DFT results

r²SCAN gives La₃Mo₂N₆ (I4/mmm, tetragonal) (remark: elastically unstable) an elastic constant (C11) of 185 GPa, an elastic constant (C12) of 285 GPa, an elastic constant (C13) of 99.6 GPa, an elastic constant (C33) of 274 GPa, an elastic constant (C44) of 68.9 GPa and an elastic constant (C66) of 116 GPa. r²SCAN predicts that MnPd₄Pt (P2/m, monoclinic) has a shear modulus of 59.9 GPa, a Young's modulus of 162 GPa, a Poisson ratio of 0.35, a density of 12.5 g/cm³, a hydrostatic bulk modulus of 182 GPa and a universal anisotropy index of 0.93. HSE06+BSE predicts that chlorine azide (Cmc2₁, orthorhombic) (external pressure of 4 GPa) has a binding energy of the lowest direct exciton of 2.566 eV and an energy of the lowest bright exciton of 2.801 eV. r²SCAN gives Sc2Mg2Ir4B (I4/mmm) a shear modulus of 58.3 GPa, a Young's modulus of 156 GPa, a Poisson ratio of 0.34, a density of 11.2 g/cm³, a hydrostatic bulk modulus of 162 GPa and a universal anisotropy index of 1.5. r²SCAN gives K₃HS₂O₈ (C2/c, monoclinic) an energy above hull of 0.0 meV/atom, a cohesive energy of 4.25 eV/atom and a density of 2.62 g/cm³. Experimentally, K3HS2O8 (C2/c) has a density of 2.59 g/cm³ (monoclinic). r²SCAN with HSE06 band edges gives a crystalline ZrN electrode on a-Al₂O₃, interfacial oxygen 7 nm⁻² (remark: a learned potential made the glass; doubtful) a hole barrier of 3.406 eV. PET-MAD-S 1.6 (machine-learned potential) gives TiNbZn2 (P4/mmm) an elastic constant C44 of 110.2 GPa, a Poisson's ratio (Hill average) of 0.302, a longitudinal speed of sound in a polycrystal of 5.248 km/s, a transverse speed of sound in a polycrystal of 2.796 km/s and an elastic Debye temperature of 373.8 K. r²SCAN predicts that Ag₂ScInS₄ (I4̄, tetragonal) has a calculated least direct gap of 2.01 eV.